{"compound": "K2CaBr4", "space_group": "I4/mmm", "method": "DFT-PBEsol", "theoretical bandgap energy [eV]": 3.94}
{"compound": "Ca2Zn3Al6", "space_group": "P-62m", "method": "DFT-r2SCAN", "density [g cm⁻³]": 3.38, "signed distance to the hull of all other phases (positive above) [meV atom⁻¹]": 25, "cohesive energy [eV/atom]": 3.02, "DOS at EF [per eV per atom]": 0.31}
{"compound": "ZnGa2SnO6", "space_group": "R3", "method": "DFT-r2SCAN", "mean atomic volume [A^3/atom]": 10.5}
{"compound": "MgPbSn2Te4", "space_group": "Imma", "system": "Imma order with 46% unlike pairs", "method": "DFT-r2SCAN", "enthalpy of formation [eV/atom]": -0.47}
{"compound": "TaIrTiAl", "space_group": "F-43m", "method": "DFT-r2SCAN", "remark": "not the ground state", "enthalpy of formation [eV/atom]": -0.60}
{"compound": "Y6BSe3S2", "space_group": "C2/m", "system": "(010) slab, 17.6 Å film", "method": "rev-vdW-DF2", "work function Φ [eV]": 2.87}
{"compound": "Cu2TiSe3", "space_group": "C2/m", "method": "r²SCAN shifted to the HSE06 gap", "RI (long-wavelength limit)": 3.61, "ε∞": 13.1, "index of refraction n for 589 nm light": 3.95, "Δn(λ → ∞)": 0.397, "Δn at 589 nm": 0.430, "energy at which direct absorption first reaches 1 per micrometre [eV]": 1.02}
{"compound": "O-Zr glass (33.3 at.% Zr, balance O)", "system": "As dopant on a Zr site, mean over sites", "method": "DFT-HSE06", "remark": "this method missed its lab check; a learned potential made the glass; only 1 of 6 sites gave a value", "Et − EV, vertical transition +1 → 0 [eV]": 5.00, "vertical defect level below Ec, charge state +1 to 0 [eV]": 0.26}